DFT results

With r²SCAN, we obtain for hexagonal La$_3$Pd$_2$PtIn$_3$ (space group #189) a La-site V$_{zz}$ of 5.70 ×10²¹ V/m², a quadrupole asymmetry parameter for lanthanum of 0.01, a La NQCC (absolute value) of 28.4 MHz, a highest NQR transition frequency for La of 6.09 MHz, a Pd-site V$_{zz}$ of 16.1 ×10²¹ V/m² and a quadrupole asymmetry parameter for palladium of 0.00.
Calculations on HfPd2Au4 (space group C2/m) with r²SCAN yield a Hf-site V$_{zz}$ of -4.76 ×10²¹ V/m², a Hf NQCC (absolute value) of 388 MHz, a highest NQR transition frequency for Hf of 74.6 MHz, a Pd-site V$_{zz}$ of -5.67 ×10²¹ V/m² and a quadrupole asymmetry parameter for palladium of 0.15.
With r2SCAN+rVV10, we obtain for monoclinic RbAuPSeS$_2$ (space group #12) a Rb-site V$_{zz}$ of -1.91 ×10²¹ V/m², a quadrupole asymmetry parameter for rubidium of 0.37, a Rb NQCC (absolute value) of 6.15 MHz, a highest NQR transition frequency for Rb of 3.14 MHz, a P-site V$_{zz}$ of -1.68 ×10²¹ V/m² and a quadrupole asymmetry parameter for phosphorus of 0.36.
Calculations on Pd3Bi2Te2 (space group C2/m) with r²SCAN yield a Te-site V$_{zz}$ of -5.10 ×10²¹ V/m² and a quadrupole asymmetry parameter for tellurium of 0.58.
Calculations on Tl3Bi2NpTe6 (space group C2/m) with r2SCAN+rVV10 yield a Bi-site V$_{zz}$ of -6.89 ×10²¹ V/m², a quadrupole asymmetry parameter for bismuth of 0.19, a Bi NQCC (absolute value) of 70.3 MHz and a highest NQR transition frequency for Bi of 11.7 MHz.
Calculations on tetragonal BaRh$_4$P$_2$ (space group #136) with r²SCAN yield a Ba-site V$_{zz}$ of -12.2 ×10²¹ V/m², a quadrupole asymmetry parameter for barium of 0.88, a Ba NQCC (absolute value) of 69.4 MHz, a highest NQR transition frequency for Ba of 38.9 MHz, a Rh-site V$_{zz}$ of -4.82 ×10²¹ V/m² and a quadrupole asymmetry parameter for rhodium of 0.60.
Calculations on monoclinic LaMg$_{11}$Cu (space group #12) with r²SCAN yield a La-site V$_{zz}$ of 3.20 ×10²¹ V/m², a quadrupole asymmetry parameter for lanthanum of 0.05, a La NQCC (absolute value) of 15.9 MHz, a highest NQR transition frequency for La of 3.41 MHz, a Cu-site V$_{zz}$ of -1.43 ×10²¹ V/m² and a quadrupole asymmetry parameter for copper of 0.19.
With r²SCAN, we obtain for tetragonal ZrRh$_4$Zn$_2$Si (space group #123) a Si-site V$_{zz}$ of -0.28 ×10²¹ V/m² and a quadrupole asymmetry parameter for silicon of 0.00.